Simulation summary

Cs2CeCu3F12 (R-3m, no. 166) | r²SCAN+U | theoretical smallest valence-to-conduction band separation at the same k-point 1.78 eV
Cs4CdZnSn2 (C2/m) | HSE06 hybrid DFT | theoretical smallest valence-to-conduction band separation at the same k-point 0.83 eV | theoretical band gap including spin-orbit coupling 0.83 eV | theoretical smallest direct gap including spin–orbit coupling (SOC) 0.83 eV
CsTmCdTe3 (Cmcm, no. 63) | HSE06, corrected for spin-orbit coupling (remark: 4f levels left out) | theoretical smallest valence-to-conduction band separation at the same k-point 2.04 eV [experimental value: band gap 2.01 eV (orthorhombic)]
Na3GaCr2O6 (C2/m, no. 12) | HSE06 hybrid DFT | theoretical smallest valence-to-conduction band separation at the same k-point 5.31 eV
InCl2F (Immm, no. 71) | r²SCAN+rVV10 | theoretical smallest valence-to-conduction band separation at the same k-point 4.15 eV
willemite-II trisilicon tetranitride (I-43d, no. 220) | HSE06 hybrid DFT | theoretical smallest valence-to-conduction band separation at the same k-point 5.72 eV [experimental value: Si3N4 (c (cubic), Fd-3m): band gap 4.8 eV]
Pb2VO(AsO4)2 (P2_1/c, no. 14) | HSE06 hybrid DFT | theoretical smallest valence-to-conduction band separation at the same k-point 2.75 eV | theoretical band gap including spin-orbit coupling 2.72 eV
Hg3ZnS4 (P-43m, no. 215) | GW (G₀W₀@r²SCAN) | theoretical smallest valence-to-conduction band separation at the same k-point 0.93 eV | quasiparticle weight at the valence band maximum 0.70 | quasiparticle weight at the conduction band minimum 0.74 | theoretical band gap including spin-orbit coupling 0.90 eV | theoretical smallest direct gap including spin–orbit coupling (SOC) 0.90 eV
Mn4Si5O15 (P-1, no. 2) | HSE06 hybrid DFT | theoretical smallest valence-to-conduction band separation at the same k-point 2.49 eV
NaHg2O2Cl (P6_222, no. 180) | HSE06 hybrid DFT | theoretical smallest valence-to-conduction band separation at the same k-point 3.58 eV | theoretical band gap including spin-orbit coupling 3.32 eV | theoretical smallest direct gap including spin–orbit coupling (SOC) 3.53 eV
2-manganese tetraphosphide | r²SCAN+D4 | theoretical smallest valence-to-conduction band separation at the same k-point 0.74 eV [experimental value: MnP4 (monoclinic 8-layer (8L), C2/c): band gap 0.28 eV (single crystal, thermal gap, twice the resistivity activation energy, resistivity vs temperature)]
KY2AgS4 (Cmcm, no. 63) | r2SCAN meta-GGA | theoretical smallest valence-to-conduction band separation at the same k-point 1.75 eV
ZnTaO3 (P-1, no. 2) | HSEsol | theoretical smallest valence-to-conduction band separation at the same k-point 2.86 eV | ρ_calc 7.26 g/cm^3 | signed distance to the hull of all other phases (positive above) 139 meV atom⁻¹
aluminium tungstate (Pbcn, no. 60) | HSE06 hybrid DFT | theoretical smallest valence-to-conduction band separation at the same k-point 6.25 eV
ScNbCo2Bi2 (Pmn2_1, no. 31) | HSE06 hybrid DFT | theoretical smallest valence-to-conduction band separation at the same k-point 1.08 eV | theoretical band gap including spin-orbit coupling 1.01 eV | theoretical smallest direct gap including spin–orbit coupling (SOC) 1.06 eV
Mg2MnNpO8 (Cmmm, no. 65) | HSE06 hybrid DFT | theoretical smallest valence-to-conduction band separation at the same k-point 0.53 eV | theoretical band gap including spin-orbit coupling 0.50 eV
LaMg5Sb9Se9S11 (P1, no. 1) | HSE06 hybrid DFT | theoretical smallest valence-to-conduction band separation at the same k-point 2.25 eV | theoretical band gap including spin-orbit coupling 2.00 eV
C17H14N4S (P2_1, no. 4) | HSE06 hybrid DFT | theoretical smallest valence-to-conduction band separation at the same k-point 2.82 eV | theoretical band gap including spin-orbit coupling 2.82 eV
Cu3Cr2F17 (C2/m, no. 12) | r²SCAN+U+rVV10 | theoretical smallest valence-to-conduction band separation at the same k-point 0.67 eV
wolframite indium orthotantalate (P2/c, no. 13) | r²SCAN+rVV10 | theoretical smallest valence-to-conduction band separation at the same k-point 4.47 eV
K2Ag2TeO6 (C2/m) | r2SCAN meta-GGA | theoretical smallest valence-to-conduction band separation at the same k-point 0.81 eV | theoretical band gap including spin-orbit coupling 0.71 eV
CuAsO2 (C2, no. 5) | HSE06 hybrid DFT | theoretical smallest valence-to-conduction band separation at the same k-point 3.51 eV | theoretical band gap including spin-orbit coupling 3.25 eV
NiMnO(BO3) (Pc) | r²SCAN+U | theoretical smallest valence-to-conduction band separation at the same k-point 1.01 eV
BiAsN (Cm, no. 8) | HSE06 hybrid DFT | theoretical smallest valence-to-conduction band separation at the same k-point 1.09 eV | theoretical band gap including spin-orbit coupling 0.50 eV | theoretical smallest direct gap including spin–orbit coupling (SOC) 0.64 eV
Tl2BaThI8 (P2/m, no. 10) | r²SCAN+rVV10 | theoretical smallest valence-to-conduction band separation at the same k-point 2.64 eV | theoretical band gap including spin-orbit coupling 2.50 eV
AgH2F3 (C2/c, no. 15) | HSE06 hybrid DFT | theoretical smallest valence-to-conduction band separation at the same k-point 4.35 eV | theoretical band gap including spin-orbit coupling 4.19 eV | theoretical smallest direct gap including spin–orbit coupling (SOC) 4.26 eV
LaY2In3Te6 (C2/m) | HSE06 hybrid DFT | theoretical smallest valence-to-conduction band separation at the same k-point 1.16 eV | theoretical band gap including spin-orbit coupling 0.29 eV | theoretical smallest direct gap including spin–orbit coupling (SOC) 1.08 eV
LiAg2YBr6 (R-3, no. 148) | r²SCAN+rVV10 | theoretical smallest valence-to-conduction band separation at the same k-point 3.47 eV
C5H5CuIN3O (C2/c) | HSE06 hybrid DFT | theoretical smallest valence-to-conduction band separation at the same k-point 1.58 eV | theoretical band gap including spin-orbit coupling 1.44 eV | theoretical smallest direct gap including spin–orbit coupling (SOC) 1.53 eV
KMnP (P4/nmm) | r²SCAN+rVV10 | theoretical smallest valence-to-conduction band separation at the same k-point 1.39 eV
BaSeS2 (C2/c, no. 15) | HSE06 hybrid DFT | theoretical smallest valence-to-conduction band separation at the same k-point 1.94 eV | theoretical band gap including spin-orbit coupling 1.61 eV
diboron trioxide (Cc, no. 9) | HSE06 hybrid DFT | theoretical smallest valence-to-conduction band separation at the same k-point 8.75 eV